With PET-OMat-S (machine-learned potential), we obtain for Fe₄Al₃Si (P4/mmm, No. 123) (remark: without LO-TO splitting) an ω_max(Γ) of 364 cm^-1.

With r2SCAN+rVV10, we obtain for ordered Mg₀.₂₅Cd₀.₇₅Se (P4̄3m, No. 215) a Cd 4d orbital occupancy per atom of 10, a Cd 4d-band center vs. VBM (occupied states) of -7.65 eV, a Se 4p orbital occupancy per atom of 5.2 and a Se 4p-band center vs. VBM (occupied states) of -1.82 eV.

With hybrid DFT (HSE06), we obtain for the (100) surface of CoCu5Al (I4mm) (5.2 Å film) (remark: doubtful: the cells may differ in a second way, such as a distortion that only some of them made, so their differences needn't come from the stated change) an electron work function of 4.46 eV.

Calculations on Zr₃AlC (Pm3̄m, No. 221) (-0.5% biaxial strain parallel to (001)) with N12 yield a DOS near E_F (about ±0.2 eV) of 0.417 states/eV per atom, a strain energy of 1.149 meV per atom and an average in-plane stress (tensile positive) of -1.758 GPa.

Calculations on NaBaBO₃ (C2/m, No. 12) with DFT (r2SCAN) yield a one-dimensional rms displacement of Na atoms at 0 K of 0.064 Å, a one-dimensional rms displacement of Ba atoms at 0 K of 0.037 Å, a one-dimensional rms displacement of B atoms at 0 K of 0.054 Å and a one-dimensional rms displacement of O atoms at 0 K of 0.065 Å.

Calculations on the (100) face of AgCuIn₂Se₄ (I4̄2m, No. 121) (11.8 Å slab) with DFT (r2SCAN) yield a surface IP of 5.73 eV.

With DFT (r2SCAN), we obtain for BaDyO6I (P312) (remark: doubtful: the cell isn't fully relaxed) a formation energy of -2.11 eV/atom.

With DFT (r2SCAN), we obtain for Rh₂Pt₈Sn (C2/m, No. 12) an average atomic basin volume of rhodium from Bader analysis of 13.7 Å^3, an average atomic basin volume of platinum from Bader analysis of 16.2 Å^3 and an average atomic basin volume of tin from Bader analysis of 13.0 Å^3.

Calculations on ordered RaCu₂As₀.₅P₁.₅ (Amm2, No. 38) with DFT (r2SCAN) yield a density of 7.022 g cm⁻³, an average nearest-neighbour interatomic distance of 2.566 Å, a lattice parameter a of 5.751 Å, a lattice parameter b of 5.761 Å, a unit-cell parameter c of 12.48 Å and an average Cu-site bond length (8 nearest neighbors) of 2.624 Å.

Calculations on Ba₂VN₃ (Cmce, No. 64) (at 600 kelvin) with DFT (r2SCAN) yield a third- to second-order force ratio F_3/F_2 in percent at classical thermal displacements of 21, a percentage contribution of four-phonon processes to the scattering of heat-carrying phonons of 22 and a 100 × κ_C/(κ_P + κ_C) of 30.

With r2SCAN+rVV10, we obtain for LiHAt (C2/m) a m_e* of 0.49 m_e.

Calculations on lithium orthotitanate (Cmcm, No. 63) (at 300 kelvin) with DFT (r2SCAN) yield a frequency below which phonons contribute 50% of κ_L in 100 nm grains of 124 cm^-1 and a frequency below which phonons contribute 90% of κ_L in 100 nm grains of 301 cm^-1.

With DFT (r2SCAN), we obtain for Nb₂NiIr (P4/mmm, No. 123) an ε_1 at 633 nm of -4.5 and an optical dielectric constant (imaginary part, 633 nm) of 37.

With r2SCAN with spin–orbit coupling, we obtain for electrons in CaCd2Sb2 (P-3m1) (remark: The undoped crystal's own electrons and holes change the coefficient by 10 μV/K or more up to 10¹⁸ per cm³ at 600 K and up to 10¹⁹ at 900 K, and the second set's often at heavier doping and lower temperature too. Those values hang on the gap, and on giving electrons and holes the same relaxation time. r2SCAN usually makes a gap too narrow. HSE06 gives these bands a gap of 0.56 eV) a thermoelectric power (TEP) at 600 K with doping of 1e+18 per cubic centimetre of -394 μV K⁻¹, a thermoelectric power (TEP) at 600 K with doping of 1e+19 per cubic centimetre of -337 μV K⁻¹, a thermoelectric power (TEP) at 600 K with doping of 1e+20 per cubic centimetre of -177 μV K⁻¹ and a thermoelectric power (TEP) at 600 K with doping of 1e+21 per cubic centimetre of -58 μV K⁻¹.

With DFT (r2SCAN), we obtain for CeCdPa₂O₈ (I4̄m2, No. 119) a V_zz at the Ce nucleus of 3.64 ×10²¹ V/m², a Ce quadrupolar asymmetry parameter η_Q of 0.00, a V_zz at the Cd nucleus of 0.44 ×10²¹ V/m², a Cd quadrupolar asymmetry parameter η_Q of 0.00, a V_zz at the O nucleus of 0.24 ×10²¹ V/m² and an O quadrupolar asymmetry parameter η_Q of 0.33.

Calculations on Y₃MgIn₄Te₈ (R3̄m, No. 166) with r2SCAN+rVV10 yield a bare plasma frequency ω_pl of 1.78 eV, an RMS Fermi velocity of 4.48 ×10⁵ m/s, a λ × ρ_0 of 74.3 ×10⁻¹⁶ Ω m², a plasma frequency along the direction where it is lowest of 1.72 eV, a maximum plasma frequency of 1.88 eV and a ρ × λ (best axis) of 69.9 ×10⁻¹⁶ Ω m².